Computed values

formula; symmetry; method; result
Ba6SeSTe4; C2/m, #12; r²SCAN; "unit cell volume 978.8 Å³; number of atoms in the cell 24"
Rh2VSn; I4/mmm, #139; LAK; "cell volume V 128.3 Å³; number of atoms in the cell 8"